First-principles data

BiInSb2Se6 (space group Imm2) by r²SCAN -> unit cell volume 530.2 Å³, number of formula units Z 2
titanium disulphide (space group I4̄2d, #122) by MACE-MPA-0 (machine-learned potential) -> unit cell volume (12 atoms) 328.6 Å³
lithium cobalt bromide LiCoBr₄ (space group I4̄, #82) by AM05 -> unit cell volume (12 atoms) 372.6 Å³
vanadium tantalum carbide V₂TaC₂ (space group C2/c, #15) by r²SCAN -> unit cell volume (20 atoms) 222.6 Å³
Li₂WO₆Te (space group P2₁/c, #14) by BLYP -> unit cell volume 534.4 Å³, number of atoms in the cell 40
lithium indate (space group R3̄m, #166) by r2SCAN+rVV10 -> unit cell volume (hexagonal axes, Z = 3) 129.7 Å³
GaBCH3F3 (space group P-3m1) by r2SCAN+D4 -> unit cell volume 254.9 Å³, number of atoms in the cell 18, volume per atom 14.16 Å³
strontium calcium aluminum phosphide Sr₁₃Ca₂₇Al₂P₂₈ (space group P3, #143) by LAK -> unit cell volume 2000 Å³, number of formula units Z 1, volume per atom 28.57 Å³